According to r²SCAN, PbGe2S6 (Fdd2) has a unit cell volume (72 atoms) of 2049 Å³ and a volume per atom of 28.46 Å³. At the r²SCAN+rVV10 level, Zr<sub>2</sub>I<sub>3</sub>Cl (P2<sub>1</sub>/m) shows a cell volume of 357.4 Å³ and a number of formula units Z of 2. At the r²SCAN level, Zr<sub>3</sub>TiB<sub>8</sub> (P6/mmm) shows a unit cell volume of 236.2 Å³ and a number of formula units Z of 2. At the LDA level, ZrTiSi<sub>4</sub> (Pmmn) shows a cell volume of 178.9 Å³ and a number of atoms in the cell of 12.